| crystal | space group | case | method | remark | result |
|---|---|---|---|---|---|
| VMn2Se6 | C2/m | - | r²SCAN+rVV10 | - | mean Mn on-site force constant 163 N/m; mean V on-site force constant 96 N/m; mean Se on-site force constant 109 N/m |
| Mg2Pd3Al2 | R-3m | - | r2SCAN meta-GGA | - | magnitude of the Al quadrupole coupling constant 10.6 MHz; highest pure quadrupole resonance frequency of aluminum 3.17 MHz |
| ZnSb2H4F16 | P-1 | - | r²SCAN+rVV10 | - | shortest H–F bond length 0.96 Å; shortest Sb–F bond length 1.86 Å; shortest Zn–F bond length 2.00 Å |
| Sn2Ir3Ce | P6mm | - | r2SCAN meta-GGA | - | net magnetic moment μ 0.00 μB per atom |
| CeLaO2Te | I4mm | - | r²SCAN shifted to the HSE06 gap | - | long-wavelength refractive index 2.26; optical permittivity ε_opt 5.13; real refractive index (589 nm) 2.34; Δn (long-wavelength limit) 0.100; birefringence at a wavelength of 589 nm 0.113; Abbe no. 20 |
| NbCo3NiAg | Cm | Cm order with 42% unlike pairs | r2SCAN meta-GGA | doubtful | volume 12.8 Å^3/atom |
| Sb2SeS2 | R-3m | (0001) surface | r²SCAN+rVV10 | - | surface formation energy 0.15 J/m2 |
| Tl2HgCdInTa3O14 | P-1 | - | DD-RSH-CAM with spin-orbit coupling | - | calculated smallest vertical gap relative to the band gap Eg, both from DD-RSH-CAM 0.11 eV |
| Li2K2SeTe | P4mm | - | HISS | - | lowest ω_opt(Γ) (< 0 if imaginary) 80.94 1/cm |
| VW3Cr2B4 | Amm2 | - | r2SCAN meta-GGA | - | total DOS at the Fermi energy calculated with SOC 0.45 per eV per atom; cohesive energy with SOC 6.38 eV per atom |
| La2CuSiAl6 | P4mm | - | GGA-PBEsol | - | lowest ω_opt(Γ) (< 0 if imaginary) 76.87 1/cm; basal-plane ρe-ph at 300 K 43.46 micro-ohm cm; c-axis ρe-ph at 300 K 29.29 micro-ohm cm; electron-phonon mass enhancement parameter λ 0.480; electron mean free path at 300 K 4.772 nm |
| SnZn5Y6 | Immm | - | DFT-LDA | doubtful: it includes the strain energy of another functional's geometry | ΔHf -0.42 eV per atom |